Q: What does r2SCAN+rVV10 give for NaGaTe2 in I4/mcm (remark: without LO-TO splitting)?
A: The top zone-centre optical mode is 233 cm⁻¹.

Task: estimate the DFT (r2SCAN) result for K2Cd2O3 in P21/c (remark: without LO-TO splitting).
Answer: top zone-centre optical mode 557 cm⁻¹

Q: What does DFT-PBEsol give for SbNO in Cc (remark: without LO-TO splitting)?
A: The top zone-centre optical mode is 843 cm⁻¹.

Task: estimate the DFT-PBEsol result for BaCaAg2P2 in P-3m1 (remark: without LO-TO splitting).
Answer: top zone-centre optical mode 251 cm⁻¹

Q: What does DFT (r2SCAN) give for SrZrO3 in Cmcm (remark: has imaginary modes; without LO-TO splitting)?
A: The top zone-centre optical mode is 799 cm⁻¹.

Q: What does PET-OMat-S (machine-learned potential) give for Zr3V2CN4 in P3m1 (remark: without LO-TO splitting)?
A: The top zone-centre optical mode is 648 cm⁻¹.

Task: estimate the DFT (r2SCAN) result for Mg2CdZnO4 in I-42m (remark: without LO-TO splitting).
Answer: top zone-centre optical mode 532 cm⁻¹

Q: What does SOGGA give for Pb5SnS4Se2 in P-3m1 (remark: without LO-TO splitting)?
A: The top zone-centre optical mode is 228 cm⁻¹.